DFT results

compound, symmetry, case, functional, longest distance from Al to its first shell of neighbours [Å], strain normal to the (001) plane [%]
orthorhombic ordered AlP0.5Sb0.5, #26, -0.5% (001) biaxial strain, DFT (r2SCAN), 2.659, 0.225